First-principles data

We ran r2SCAN on BeSiBiP in Cc and found that its cell volume is 340.0 Å³ and its number of atoms in the cell is 16.
We ran PBEsol on AlGaN2 in R-3m and found that its cell volume (hexagonal axes) is 106.1 Å³ and its number of formula units Z is 3.